1. (100)-oriented FeAlN2 surface (Pna21): r²SCAN surface energy per unit area 1.95 J/m²
2. (011)-oriented V20PtSi4C7 surface (Cmm2): r²SCAN surface energy per unit area 2.51 J/m²
3. Na2PdP (Cmcm), (110) surface: r2SCAN+rVV10 surface energy per unit area 0.55 J/m²
4. (100)-oriented Sr2Ga2TaSbO10 surface (P2/c): r²SCAN (remark: may be polar) surface energy per unit area 1.16 J/m²